Tm2MgGe2 (thulium magnesium germanide) (#127) by r2SCAN (remark: 4f moments left out) → net magnetic moment 0.00 μB/atom